Calculated properties

We ran r²SCAN on Pd<sub>8</sub>Ga<sub>2</sub>Al in #12 and found that its energy above the convex hull is 44 meV atom⁻¹, its cohesive energy (E<sub>coh</sub>) is 4.38 eV per atom, its DOS at the Fermi level is 0.36 per eV per atom, its bare Sommerfeld coefficient is 9.2 mJ/(mol K²) and its theoretical density is 10.43 g/cm3.
When La<sub>2</sub>RhIn<sub>3</sub> in #25 is calculated with r²SCAN, the energy above the convex hull is 83 meV atom⁻¹, the cohesive energy (E<sub>coh</sub>) is 4.09 eV per atom, the DOS at the Fermi level is 0.70 per eV per atom, the bare Sommerfeld coefficient is 9.90 mJ/(mol K²) and the theoretical density is 7.45 g/cm3.
We ran r²SCAN on La<sub>2</sub>Ir<sub>2</sub>Al in #15 and found that its energy above the convex hull is 0.0 meV atom⁻¹, its cohesive energy (E<sub>coh</sub>) is 6.02 eV per atom, its DOS at the Fermi level is 0.42 per eV per atom, its bare Sommerfeld coefficient is 5.00 mJ/(mol K²), its theoretical density is 10.23 g/cm3 and its formation energy E<sub>f</sub> calculated with spin–orbit coupling (SOC) is -0.865 eV per atom.
When CoNi2Ru in I4/mmm is calculated with PBEsol+DMFT, the electronic specific heat coefficient C<sub>el</sub>/T is 18.912 mJ/(mol K²).
When Sc<sub>5</sub>Mg<sub>2</sub> in #139 is calculated with r²SCAN, the energy above the convex hull is 29 meV atom⁻¹, the cohesive energy (E<sub>coh</sub>) is 3.36 eV per atom, the DOS at the Fermi level is 0.45 per eV per atom, the bare Sommerfeld coefficient is 7.35 mJ/(mol K²) and the theoretical density is 2.66 g/cm3.
We ran r²SCAN on MnPd2Cu in I4/mmm and found that its energy above the convex hull is 11 meV atom⁻¹, its cohesive energy (E<sub>coh</sub>) is 4.18 eV per atom, its DOS at the Fermi level is 0.35 per eV per atom, its bare Sommerfeld coefficient is 3.28 mJ/(mol K²) and its theoretical density is 9.79 g/cm3.
When La<sub>8</sub>Ru<sub>2</sub>Rh<sub>3</sub> in #12 is calculated with r²SCAN, the energy above the convex hull is 52 meV atom⁻¹, the cohesive energy (E<sub>coh</sub>) is 5.13 eV per atom, the DOS at the Fermi level is 0.59 per eV per atom, the bare Sommerfeld coefficient is 17.9 mJ/(mol K²) and the theoretical density is 6.89 g/cm3.
When Sc3IrIn2Al3 in P-62m is calculated with r²SCAN, the energy above the convex hull is 31 meV atom⁻¹, the cohesive energy (E<sub>coh</sub>) is 4.57 eV per atom, the DOS at the Fermi level is 0.30 per eV per atom, the bare Sommerfeld coefficient is 6.39 mJ/(mol K²), the theoretical density is 6.04 g/cm3 and the formation energy E<sub>f</sub> calculated with spin–orbit coupling (SOC) is -0.711 eV per atom.
When Sc<sub>12</sub>Co<sub>5</sub>Zn in #71 is calculated with r²SCAN, the energy above the convex hull is 31 meV atom⁻¹, the cohesive energy (E<sub>coh</sub>) is 4.26 eV per atom, the DOS at the Fermi level is 0.81 per eV per atom, the bare Sommerfeld coefficient is 34.4 mJ/(mol K²) and the theoretical density is 4.36 g/cm3.
We ran PET-OMAD-S (machine-learned potential) on Mg<sub>2</sub>AgAlS<sub>4</sub> in #121 and found that its lowest zone-center optical phonon frequency (negative if imaginary) is 66.84 1/cm, its mean coefficient of linear thermal expansion at room temperature is 4.931 10⁻⁶/K, its mean Gruneisen parameter ⟨γ⟩ (300 K) is 0.547, its heat capacity at constant pressure (300 K) is 176.08 J/(mol K) and its entropy S at T = 298.15 K is 229.60 J/(mol K).
When Ti<sub>2</sub>Au<sub>3</sub>Ag in #99 (same cell size and shape as Sc<sub>2</sub>Au<sub>3</sub>Ag) is calculated with PBEsol+DMFT, the electronic specific heat coefficient C<sub>el</sub>/T is 19.350 mJ/(mol K²).
We ran r²SCAN on Ag<sub>5</sub>Zn<sub>7</sub> in #12 and found that its energy above the convex hull is 29 meV atom⁻¹, its cohesive energy (E<sub>coh</sub>) is 2.08 eV per atom, its DOS at the Fermi level is 0.27 per eV per atom, its bare Sommerfeld coefficient is 7.7 mJ/(mol K²) and its theoretical density is 8.96 g/cm3.
When HfTi<sub>2</sub>Pd<sub>4</sub>Sb<sub>4</sub> in #121 is calculated with r²SCAN, the vib. entropy (50 K) is 41 J/(mol K), the vib. entropy (100 K) is 133 J/(mol K), the vib. entropy (200 K) is 285 J/(mol K), the vib. entropy (298 K) is 386 J/(mol K), the vib. entropy (600 K) is 573 J/(mol K) and the vib. entropy (1000 K) is 712 J/(mol K).
When GdNi<sub>2</sub>P<sub>2</sub> in #139 ([100] axis strained uniaxially by -1.6%) is calculated with PBEsol+DMFT, the electronic specific heat coefficient C<sub>el</sub>/T is 4.260 mJ/(mol K²).
We ran PBEsol+DMFT on CuSn<sub>3</sub>O<sub>4</sub> in #38 and found that its electronic specific heat coefficient C<sub>el</sub>/T is 3.360 mJ/(mol K²).
We ran r²SCAN on HfRuAl<sub>5</sub> in #123 and found that its energy above the convex hull is 52 meV atom⁻¹, its cohesive energy (E<sub>coh</sub>) is 4.90 eV per atom, its DOS at the Fermi level is 0.35 per eV per atom, its bare Sommerfeld coefficient is 5.74 mJ/(mol K²), its theoretical density is 5.89 g/cm3 and its formation energy E<sub>f</sub> calculated with spin–orbit coupling (SOC) is -0.526 eV per atom.